Simulation summary

Ba2YAlTe5 (space group Cmc21); r2SCAN+rVV10; energy above hull 0.0 meV/atom; cohesive energy 4.39 eV/atom; density 5.35 g/cm³; formation energy with spin-orbit coupling -1.593 eV/atom
matlockite-type bismuth oxyiodide; r2SCAN+rVV10, harmonic; highest phonon at Γ with LO-TO splitting 497 cm⁻¹
SrAuGa4 (space group Cmcm); r²SCAN; plasma frequency 4.94 eV; rms Fermi velocity 9.07 ×10⁵ m/s; resistivity times mean free path 19.0 ×10⁻¹⁶ Ω m²; lowest plasma frequency 4.37 eV; highest plasma frequency 5.46 eV; resistivity times mean free path along best axis 16.2 ×10⁻¹⁶ Ω m²
NaNdSe2 (space group R-3m), (0001) surface, ending in half a plane of Na over Se, from the bulk band edges; r2SCAN+rVV10 (remark: 4f levels left out); surface electron affinity 1.6 eV
YGe (space group Pnma); r²SCAN; highest phonon frequency 207 cm-1; mean phonon frequency 148 cm-1; Debye temperature of the mean phonon frequency 284 K; widest phonon gap 0 cm-1; zero point energy 27.6 meV/atom; isochoric specific heat at 298 K 0.295 J/(g K)
Ca6Sn2ON (space group Fm-3m); r²SCAN; reflectance (450 nm) 30 %; reflectance (550 nm) 28 %; reflectance (633 nm) 24 %; reflectance (650 nm) 23 %
MgCu8Zn2 (space group Immm); r²SCAN; absorption of a small sphere in water (400 to 700 nm) 28 μm²/μm³; absorption of a small sphere in water (700 to 1350 nm) 1.1 μm²/μm³
GeO2 (germanium dioxide) (space group Ima2, No. 46); r²SCAN; distance to the next valence band 0.00 eV
NbSe2Cl2 (space group P-1, No. 2); HSE06 + SOC; undoped conductivity over relaxation time (900 K) 0.00012 ×10¹⁸ per Ω m s
LiCuAl2Se4 (space group I-4, No. 82); G0W0+BSE; refractive index at 589 nm with excitons 2.657
BaSr2Au9 (space group R-3m); r²SCAN; interband ε2 (0.5 eV) 82; interband ε2 (0.75 eV) 60; interband ε2 (1 eV) 40; interband ε2 (1.25 eV) 25; interband ε2 (1.5 eV) 19; interband ε2 (2 eV) 8.7
CuWO3F2 (space group P21/m, No. 11); DSH; calculated widest gap near the Fermi level 5.879 eV; calculated gap between filled and empty levels 5.879 eV; largest spin moment on one atom 0.900 μB
ordered MgTe0.25Se0.75 (space group R-3m, No. 166); r2SCAN+rVV10; formation energy -1.3 eV/atom
alpha-zinc metaphosphate(110), O termination above ZnO; r²SCAN; empty surface states below conduction bottom 0.49 eV; tensile surface stress averaged over directions 2.2 N/m
Cu2ZnInSe4 (space group I-42m, No. 121); r²SCAN; formation energy -0.5 eV/atom
ScSI (space group R-3m, No. 166); PET-OMAD-S+D3(BJ) (machine-learned potential); lowest optical phonon at the zone centre (negative if imaginary) 56.72 cm⁻¹
NaScCl4 (space group Pbcn, No. 60), for T = 300 K; r2SCAN+rVV10; cubic forces at classical thermal displacements percent of harmonic 23; four phonon percent of heat carrying phonons scattering 16; tunnelling percent of conductivity 33
PtCuSb (space group Cmce, No. 64); r²SCAN; interband ε2 (3 eV) 11; interband ε2 (5 eV) 7.3
LiNbRuPb (space group F-43m); GAM; bulk modulus 128 GPa
C5H4N2O3Se2 (space group P-1); r2SCAN+D4 (remark: doubtful); hole mass (harmonic mean over directions) 2.483 m_e
Y6PdZn5(011) (space group Immm, No. 71), half a plane of Pd termination above Y; r²SCAN; tensile surface stress averaged over directions 0.4 N/m
AlB2N3 (space group Cm, No. 8), under biaxial strain of -1% in the (001) plane; r2SCAN+rVV10; lattice constant a 5.671 Å; lattice constant b 2.603 Å; lattice constant c 7.011 Å; density 2.975 g/cm³; mean distance to the nearest neighbour 1.531 Å; shortest distance from B to its first shell of neighbours 1.468 Å
hexagonal zirconium (0001)/cubic germanium telluride (111) interface; r2SCAN+rVV10 with HSE06 band edges (remark: this method failed a lab check: a barrier's change between two metals on one substrate); electron barrier 0.04 eV; hole barrier 0.24 eV
InAl3AsP3 (space group R3m); PET-OMAD-S (machine-learned potential); volume 22 Å³/atom